First-principles data

Compound & Space group & System & Functional & Remark & Result \\
\hline
PtV$_2$ & Fmmm, orthorhombic & - & DFT-r2SCAN & - & V spin moment magnitude (with SOC) 0.63 μ_B \\
Ni$_3$La$_2$Sb$_4$ & P$\bar{4}$m2, tetragonal & - & DFT-r2SCAN & - & ΔH$_f$ -0.77 eV/atom \\
CaNa$_6$O$_4$ & P6$_3$mc, hexagonal & - & r2SCAN with spin–orbit coupling & - & spin splitting of the valence band 0.00 meV; spin-orbit-induced spin splitting in the conduction band 0.00 meV \\
CuAlTeSe & I212121 & - & DFT-r2SCAN & - & band center of the strongest IR absorption 307 cm-1; integrated IR intensity (strongest peak) 296 km/mol; total infrared intensity 905 km/mol; highest polar longitudinal optical phonon frequency 358 cm-1 \\
In$_{15.6}$Sn$_{11.4}$Mg$_{6.5}$Ge$_{4.6}$O$_{61.9}$ glass & - & - & r2SCAN+rVV10 & a learned potential made the glass & gravimetric density 6.068 g/cm^3; Young's modulus (Y) 110.966 GPa; mean coordination of the cations 5.506; average bond length d$_{avg}$ 2.074 Å; formation energy per atom -1.921 eV/atom \\
InSbTe2 & P21/m & - & r2SCAN+rVV10 & - & ΔH$_f$ -0.18 eV/atom \\
AgEuFr$_2$F$_6$ & Fm$\bar{3}$m, cubic & - & r2SCAN shifted to the HSE06 gap & - & photon energy at which the direct absorption coefficient reaches 10 μm⁻¹ 2.95 eV; α at 589 nm (direct transitions only) 0.00 per μm; ideal solar cell efficiency for a 0.5 μm thick absorber with direct absorption only 5.8 % \\
Pb$_2$SeBr$_2$ & R$\bar{3}$m, rhombohedral & - & r2SCAN+rVV10 & - & ΔE$_{hull}$ 34 meV per atom; cohesive energy 3.24 eV/atom; volumetric mass density 6.67 g/cm^3; energy of formation including the spin-orbit interaction -0.767 eV/atom \\
Ba3Mn2O5 & Immm & - & CHGNet 0.3.0 (machine-learned potential) & not the ground state; doubtful: it relaxed to a cell whose proportions differ from the given one's by over 8% & lowest optical phonon frequency at Γ (imaginary shown as negative) -68.58 cm-1 \\
C2N2S2Se & Pnma & +3.6% biaxial strain in the (001) plane & rVV10 & - & harmonic mean of the directional hole effective masses 2.678 m₀; strain energy 3.063 meV per atom; mean in-plane normal stress in the tension-positive convention 0.696 GPa \\
TlCs$_4$SbCl$_{12}$ & I4$_1$/amd, tetragonal & - & r2SCAN+rVV10 & - & computed bandgap energy 1.20 eV \\
CoTl$_3$K$_3$O$_8$ & R$\bar{3}$m, rhombohedral & - & DFT-HSE06 & - & computed direct band gap 1.94 eV; computed band gap with SOC 1.76 eV \\
Ag2CuTaS4 & Pmn21 & - & DFT-r2SCAN & - & mean atoms-in-molecules (AIM) charge on Ag 0.47 e; mean atoms-in-molecules (AIM) charge on Cu 0.59 e; mean atoms-in-molecules (AIM) charge on Ta 2.04 e; mean atoms-in-molecules (AIM) charge on S -0.89 e \\
Li$_2$ZnCl$_4$ (lithium tetrachlorozincate) & Fd$\bar{3}$m, cubic & electrons & r2SCAN with spin–orbit coupling & - & max. power factor/τ (T = 300 K) 3.7 ×10¹⁰ W/(m K² s); max. power factor/τ (T = 600 K) 13 ×10¹⁰ W/(m K² s); max. power factor/τ (T = 900 K) 24 ×10¹⁰ W/(m K² s) \\
Sn$_3$NiSr & Cmmm, orthorhombic & - & DFT-r2SCAN & - & Fermi-level density of states g(E$_F$) in the presence of SOC 0.37 per eV per atom \\
PtAu4 & I4/m & -0.75% biaxial strain in the (100) plane & DFT-PBEsol & - & mean atomic volume 16.5 Å3/atom \\
Pt$_8$PdW$_2$ & C2/m, monoclinic & - & DFT-r2SCAN & - & Fermi-level density of states g(E$_F$) in the presence of SOC 0.78 per eV per atom \\
Mn2ZnN & Cmcm & - & DFT-r2SCAN & - & mean atomic volume 11.8 Å3/atom \\
Ti$_2$Si & I4/mcm, tetragonal & (111) surface plane & DFT (LDA) & - & surface energy σ 2.64 J/m2 \\
BiSn$_3$Pt$_4$Ca$_2$ & P$\bar{4}$m2, tetragonal & - & DFT-r2SCAN & - & computed bandgap energy 0.00 eV \\
Al$_2$Ga$_2$Zn$_5$ & Imma, orthorhombic & - & DFT-r2SCAN & - & reflectivity for light of wavelength 450 nm 86 %; reflectivity for light of wavelength 550 nm 85 %; reflectivity for light of wavelength 633 nm 84 %; reflectivity for light of wavelength 650 nm 84 % \\
IrSr$_2$Ba & Cmcm, orthorhombic & - & r2SCAN+rVV10 & - & repeat distance per layer in the bulk 7.10 Å; shortest interlayer contact 4.47 Å \\
Pt$_2$SiS$_4$ & R$\bar{3}$m, rhombohedral & - & r2SCAN+rVV10 & - & volumetric mass density 6.14 g/cm^3; cohesive energy 4.64 eV/atom; density of states at the Fermi level 0.24 per eV per atom \\
FrHgCmSe$_3$ & Cmcm, orthorhombic & - & r2SCAN+rVV10 & - & computed direct band gap 1.71 eV; computed band gap with SOC 1.54 eV \\
In$_2$Zr$_6$H & Fm$\bar{3}$m, cubic & - & DFT-r2SCAN & - & Zr 4d contribution to N(E$_F$) in states per eV per Zr atom 0.54; In 5s contribution to N(E$_F$) in states per eV per In atom 0.012; In 5p contribution to N(E$_F$) in states per eV per In atom 0.19; H 1s contribution to N(E$_F$) in states per eV per H atom 0.003 \\
RhMg$_2$GeSi & C2/m, monoclinic & - & DFT-r2SCAN & - & mean atomic volume 17.1 Å3/atom \\
Al$_6$Ga$_2$La & P4/mmm, tetragonal & - & DFT-r2SCAN & - & width of the hyperbolic frequency range 0.00 eV; mean interband ε″ (800–2500 nm) 64 \\
AlB4N5 & I-4 & at 4 GPa & DFT-r2SCAN & - & lowest optical phonon frequency at Γ (imaginary shown as negative) 468.8 cm-1; κ$_l$,avg (300 K) 189.5 W/(m·K); basal-plane (⊥ c) lattice thermal conductivity at room temperature 189.9 W/(m·K); lattice thermal conductivity in the c direction at room temperature 188.8 W/(m·K); average κ$_L$ at room temperature (isotopically pure) 206.2 W/(m·K) \\
Ca$_3$TeO$_6$ (calcium orthotellurate) & P2$_1$/c, monoclinic & Sb$_{Te}$ center & r2SCAN with HSE06 band edges & further charges may be stable & no. of unpaired electrons for defect charge +1 0.00; no. of unpaired electrons for defect charge 0 1; no. of unpaired electrons for defect charge -1 0.00 \\
Bi(0001)/CdF$_2$(110) & - & - & r2SCAN+rVV10 with HSE06 band edges & - & electron injection barrier 1.04 eV \\
SnRuSc & I4/mmm, tetragonal & (001) surface plane, ScSn termination above 2 Ru & DFT-r2SCAN & - & WF 4.02 eV \\
Nd4S3Br6 & C2/c & - & r2SCAN+rVV10 & - & second-order elastic constant C$_{46}$ 1.0 GPa \\